DFT results

Q: What does r2SCAN+rVV10 give for C19H18O2 in #4?
A: The mean atoms-in-molecules (AIM) charge on C is 0.07 e, the mean atoms-in-molecules (AIM) charge on H is 0.06 e and the mean atoms-in-molecules (AIM) charge on O is -1.19 e.

Task: estimate the r2SCAN result for HgAsF6Cl in #5.
Answer: mean atoms-in-molecules (AIM) charge on Hg 1.17 e, mean atoms-in-molecules (AIM) charge on As 3.26 e, mean atoms-in-molecules (AIM) charge on Cl -0.31 e and mean atoms-in-molecules (AIM) charge on F -0.68 e

Q: What does r2SCAN give for Ta3Mo5 in Immm?
A: The mean atoms-in-molecules (AIM) charge on Ta is 0.59 e and the mean atoms-in-molecules (AIM) charge on Mo is -0.35 e.

Q: What does r2SCAN give for U3MgK2O11 in #167?
A: The mean atoms-in-molecules (AIM) charge on K is 0.87 e, the mean atoms-in-molecules (AIM) charge on Mg is 1.78 e, the mean atoms-in-molecules (AIM) charge on U is 3.01 e and the mean atoms-in-molecules (AIM) charge on O is -1.14 e.

Q: What does r2SCAN give for Rh4HfScSi2 in #38?
A: The mean atoms-in-molecules (AIM) charge on Sc is 1.62 e, the mean atoms-in-molecules (AIM) charge on Hf is 1.75 e, the mean atoms-in-molecules (AIM) charge on Rh is -1.06 e and the mean atoms-in-molecules (AIM) charge on Si is 0.44 e.

Q: What does r2SCAN give for Sn4AuPd3Ba2 in #115?
A: The mean atoms-in-molecules (AIM) charge on Ba is 1.29 e, the mean atoms-in-molecules (AIM) charge on Pd is -0.82 e, the mean atoms-in-molecules (AIM) charge on Au is -0.90 e and the mean atoms-in-molecules (AIM) charge on Sn is 0.20 e.

Q: What does r2SCAN+rVV10 give for C6H10N3O11P2Tb in #15?
A: The mean atoms-in-molecules (AIM) charge on Tb is 2.37 e, the mean atoms-in-molecules (AIM) charge on C is 0.52 e, the mean atoms-in-molecules (AIM) charge on P is 3.68 e, the mean atoms-in-molecules (AIM) charge on O is -1.21 e, the mean atoms-in-molecules (AIM) charge on N is -0.57 e and the mean atoms-in-molecules (AIM) charge on H is 0.22 e.

Task: estimate the r2SCAN result for CdZrWO6 in P42nm.
Answer: mean atoms-in-molecules (AIM) charge on Cd 1.40 e, mean atoms-in-molecules (AIM) charge on Zr 2.71 e, mean atoms-in-molecules (AIM) charge on W 3.19 e and mean atoms-in-molecules (AIM) charge on O -1.22 e

Q: What does r2SCAN give for GaPt2Ge in #59?
A: The mean atoms-in-molecules (AIM) charge on Pt is -0.74 e, the mean atoms-in-molecules (AIM) charge on Ga is 0.79 e and the mean atoms-in-molecules (AIM) charge on Ge is 0.70 e.

Q: What does r2SCAN give for ZrGa3 in I4/mmm?
A: The mean atoms-in-molecules (AIM) charge on Zr is 1.28 e and the mean atoms-in-molecules (AIM) charge on Ga is -0.43 e.

Q: What does r2SCAN give for Al2PdY in #63?
A: The mean atoms-in-molecules (AIM) charge on Y is 1.63 e, the mean atoms-in-molecules (AIM) charge on Pd is -3.15 e and the mean atoms-in-molecules (AIM) charge on Al is 0.76 e.

Q: What does r2SCAN+U give for WFeCa2O6 in #2?
A: The mean atoms-in-molecules (AIM) charge on Ca is 1.62 e, the mean atoms-in-molecules (AIM) charge on Fe is 1.51 e, the mean atoms-in-molecules (AIM) charge on W is 3.18 e and the mean atoms-in-molecules (AIM) charge on O is -1.32 e.

Q: What does r2SCAN give for AcSF in #129?
A: The mean atoms-in-molecules (AIM) charge on Ac is 2.24 e, the mean atoms-in-molecules (AIM) charge on S is -1.38 e and the mean atoms-in-molecules (AIM) charge on F is -0.86 e.

Q: What does r2SCAN give for cuprite-type Ag2O?
A: The mean atoms-in-molecules (AIM) charge on Ag is 0.51 e and the mean atoms-in-molecules (AIM) charge on O is -1.02 e.

Q: What does r2SCAN give for Sn3Rh4MnSr2 in #115?
A: The mean atoms-in-molecules (AIM) charge on Sr is 1.41 e, the mean atoms-in-molecules (AIM) charge on Mn is 0.64 e, the mean atoms-in-molecules (AIM) charge on Rh is -1.01 e and the mean atoms-in-molecules (AIM) charge on Sn is 0.19 e.

Task: estimate the r2SCAN result for Zn6RhMn in #187.
Answer: mean atoms-in-molecules (AIM) charge on Mn 0.41 e, mean atoms-in-molecules (AIM) charge on Rh -0.68 e and mean atoms-in-molecules (AIM) charge on Zn 0.04 e

Q: What does r2SCAN+rVV10 give for C8H12Cl4N4S2Zn in #2?
A: The mean atoms-in-molecules (AIM) charge on Zn is 1.16 e, the mean atoms-in-molecules (AIM) charge on C is 0.35 e, the mean atoms-in-molecules (AIM) charge on N is -1.31 e, the mean atoms-in-molecules (AIM) charge on H is 0.28 e, the mean atoms-in-molecules (AIM) charge on S is 0.40 e and the mean atoms-in-molecules (AIM) charge on Cl is -0.69 e.

Task: estimate the r2SCAN+rVV10 result for Pd2Ba2Sb in #15.
Answer: mean atoms-in-molecules (AIM) charge on Ba 1.18 e, mean atoms-in-molecules (AIM) charge on Pd -0.80 e and mean atoms-in-molecules (AIM) charge on Sb -0.77 e

Task: estimate the r2SCAN result for Mn8WZr3 in #1.
Answer: mean atoms-in-molecules (AIM) charge on Zr 1.25 e, mean atoms-in-molecules (AIM) charge on W -0.60 e and mean atoms-in-molecules (AIM) charge on Mn -0.40 e

Q: What does r2SCAN give for BaZn3Al4 in P4/mmm?
A: The mean atoms-in-molecules (AIM) charge on Ba is 1.16 e, the mean atoms-in-molecules (AIM) charge on Zn is -1.27 e and the mean atoms-in-molecules (AIM) charge on Al is 0.66 e.

Task: estimate the r2SCAN result for CsSi in #218.
Answer: mean atoms-in-molecules (AIM) charge on Cs 0.70 e and mean atoms-in-molecules (AIM) charge on Si -0.70 e

Task: estimate the r2SCAN result for PtPdMn2 in #139.
Answer: mean atoms-in-molecules (AIM) charge on Mn 0.88 e, mean atoms-in-molecules (AIM) charge on Pd -0.60 e and mean atoms-in-molecules (AIM) charge on Pt -1.15 e

Q: What does r2SCAN give for ZnIrY in #63?
A: The mean atoms-in-molecules (AIM) charge on Y is 1.68 e, the mean atoms-in-molecules (AIM) charge on Ir is -1.75 e and the mean atoms-in-molecules (AIM) charge on Zn is 0.08 e.

Q: What does r2SCAN give for PuLi2N2 in #164?
A: The mean atoms-in-molecules (AIM) charge on Li is 0.85 e, the mean atoms-in-molecules (AIM) charge on Pu is 1.95 e and the mean atoms-in-molecules (AIM) charge on N is -1.83 e.